At the HSE06 + spin-orbit coupling level, AsPPt (No. 198) shows a thermoelectric power of the undoped crystal at 600 K with density-of-states scattering of -430 uV/K and a thermoelectric power of the undoped crystal at 900 K with density-of-states scattering of -164 uV/K.